DFT results

r²SCAN+rVV10 predicts that MnRbSb in P4/nmm (at 300 K) has a median heat-carrier MFP of 27 nm, a median v_g of heat-carrying phonons of 1.6 km s⁻¹ and a median lifetime of the phonons responsible for heat conduction of 16 ps.
r²SCAN with HSE06 band edges gives the point defect Cl_O in Mg6GeO8 in Fm-3m (site 24e at 0.23 0 0) (remark: further charges may be stable) a spectral width of the emission at T = 300 K (h⁺ capture, initial q = -1) of 0.78 eV.
r²SCAN+rVV10 with HSE06 band edges gives ZnF2(110) contacted by Ag2F(10-10), lattice match 2 (remark: this method failed a lab check: a barrier's change between two metals on one substrate) an E_c − E_F at the interface of 1.46 eV and an E_F − E_v at the interface of 4.69 eV.
DFT (r2SCAN) gives Mo6HfTl8O24 in C2/m a nearest-neighbour bond length d(Mo–O) of 1.75 Å, a nearest-neighbour bond length d(Hf–O) of 2.07 Å and a nearest-neighbour bond length d(Tl–O) of 2.55 Å.
DFT (r2SCAN) predicts that Zn2TlK2F7 in I4/mmm has an average Bader charge of K of 0.89 e, an average Bader charge of Tl of 0.89 e, an average Bader charge of Zn of 1.51 e and an average Bader charge of F of -0.81 e.
DFT (r2SCAN) predicts that orthorhombic MgSiN2 in Pna21 has a fixed-lattice dE_VBM/dT at 300 K of 0.21 meV/K, a ZPR_v at fixed lattice constants of 234 meV and a VB edge energy shift ΔE_v at 300 K excluding lattice expansion of 264 meV.
r²SCAN with HSE06 band edges predicts that the point defect Zr_La in double perovskite MgLa2GeO6 has a (0/+) defect level above the top of the valence band of 4.96 eV, a (0/+) defect level below the bottom of the conduction band of 1.04 eV, a (-/0) defect level above the top of the valence band of 5.34 eV, a (2-/-) defect level above the top of the valence band of 5.56 eV and a (2-/-) defect level below the bottom of the conduction band of 0.43 eV.
DFT (r2SCAN) gives Cd3SbBr3 in Pm-3m a computed electronic band gap of 0.00 eV.
r²SCAN shifted to the HSE06 gap gives ZnCu2GeTe2S2 in C2 a real part of the refractive index for E ∥ b at 589 nm of 3.04, a refractive index at 589 nm for light polarized along c of 3.05 and a refractive index at 589 nm normal to the bc plane of 3.84.
DFT (r2SCAN) predicts that Hf6C4P in Cmcm has a Hf 5d electron count per atom (filled states) of 2.9, a C 2p electron count per atom (filled states) of 3.4, an occupied C 2p band centre relative to E_F of -3.47 eV, a P 3p electron count per atom (filled states) of 3.8 and an occupied P 3p band centre relative to E_F of -4.38 eV.
HSE06 with r²SCAN's spin-orbit shift predicts that MoTeS on HfS2 has a computed band gap E_g of HfS2 of 2.007 eV and a computed band gap E_g of MoTeS of 1.490 eV.
HISS predicts that Hg3BeS4 in I-42m (-0.5% biaxial strain in the (001) plane) has a min. optical phonon freq. at Γ (imag. as negative) of 36.75 cm-1.
DFT-PBEsol gives Pd5CoSi3 in Amm2 a bulk modulus B of 203 GPa.
r²SCAN+U predicts that the (010) facet of Mn3Ba4O10 in Cmce (BaO-terminated, with Mn beneath, from the bulk band edges) has a surface ionization potential of 3.87 eV.
r²SCAN+U gives VAl2O4 in I-42d a volume per atom of 9.6 A^3/atom.
DFT-PBEsol gives AlGa2B2P5 in Cm a volume per atom of 16.3 A^3/atom.
r²SCAN with HSE06's shift predicts that non-crystalline Al21Hf17.9O48.2N12.8 (remark: a learned potential made the glass) has a computed Tauc optical gap of 4.55 eV and an optical constant n at 633 nm of 2.030.
DFT-PBEsol predicts that Pd2GaSi in P4/mmm (remark: without LO-TO splitting) has a highest Γ-point phonon frequency of 274 cm-1.
DFT (r2SCAN) predicts that AlFe3 in I4/mmm has an unscreened Drude ħω_p of 5.77 eV, an energy of the lowest-lying plasmon of 18.57 eV, a plasmonic FOM (−Re ε/Im ε) at 633 nm of 0.22, a solar absorptance of an opaque sample of 38 %, a visible light transmittance of a 10 nm film of 26 % and a hyperbolic bandwidth of 0.00 eV.
r²SCAN+rVV10 gives GaMgRb2Sb2 in Ibam a Mg quadrupolar coupling magnitude of 0.969 MHz, a highest Mg NQR frequency of 0.257 MHz, an antimony electric field gradient (V_zz) of 15.0 ×10²¹ V/m², a η_Q(Sb) of 0.92, a Sb quadrupolar coupling magnitude of 197 MHz and a highest Sb NQR frequency of 52.8 MHz.
HSEsol predicts that GeSiCSn in I212121 (+1% uniaxial strain along [010]) has a computed electronic band gap of 0.99 eV.
PBEsol+DMFT at 600 K gives Ti2CrO5 in P-1 a relative DMFT spectral weight of the magnetic ions at the poorer gap edge (taken as 0 for no gap or a gap set by a wide band) of 55 %.
DFT (r2SCAN) gives BaMn2As2 in I4/mmm (at 300 K) a third-order force as a percentage of the second-order force for classical thermal displacements of 20, a 100 × τ_4ph⁻¹/τ_total⁻¹ for heat-carrying modes of 14 and a tunnelling contribution as a percentage of thermal conductivity of 2.
r²SCAN+U predicts that VGaMgO4 in P41 has a volume per atom of 10.6 A^3/atom.
DFT (r2SCAN) gives PdAu4In2 in Cmmm an elastic constant C44 of 21.2 GPa, an elastic constant C55 of 34.8 GPa and an elastic constant C66 of 32.0 GPa.
HSE06 + spin-orbit coupling predicts that electrons in YNb3S6 in P63/mcm has a S at carrier concentration 1e+18 cm⁻³ and T = 900 K of -462 μV/K, a S at carrier concentration 1e+19 cm⁻³ and T = 900 K of -430 μV/K and a S at carrier concentration 1e+20 cm⁻³ and T = 900 K of -238 μV/K.
DFT (r2SCAN) predicts that 119Sn Mössbauer spectroscopy of Sn4Au4Ba3 in Immm has a site-averaged isomer shift δ_IS (CaSnO3 or SnO2 reference) of 2.11 mm/s.
DFT (r2SCAN) gives the (Hf_Si + v_Si) complex in alpha-quartz SiO2 in P3221 (remark: the host may rearrange around Hf_Si–v_Si(-1); Hf_Si–v_Si(-4) can rearrange into a lower defect; Hf_Si–v_Si(-4) has rearranged away from the named sites; Hf_Si–v_Si(-4) may not be converged; Hf_Si–v_Si can rearrange into a lower defect) a (4-/-) defect level above the top of the valence band of 4.95 eV.
HSE06 + spin-orbit coupling predicts that free carriers (electrons) in AlCdSbS in R3m has a S at carrier concentration 1e+18 cm⁻³ and T = 600 K of -368 μV/K, a S at carrier concentration 1e+19 cm⁻³ and T = 600 K of -183 μV/K and a S at carrier concentration 1e+20 cm⁻³ and T = 600 K of -59 μV/K.
DFT (r2SCAN) gives GaCo4Fe2Si in R-3m a bulk modulus B of 222 GPa.
GAM gives the (100) facet of Ga2Co5Mn in I4/mmm (10.0 Å film) a N(E) within ~0.2 eV of E_F of 0.852 states/eV per atom, a spin polarization near E_F of -53.54 % and a maximum site-projected spin moment of 3.712 μ_B.
DFT (r2SCAN) gives a random alloy of Ca0.625Cr0.375O in Fm-3m (remark: The cell didn't keep the structure that is given, since it was strained by 5%, so its values are those of a distorted form) a heat of formation of -2.63 eV per atom.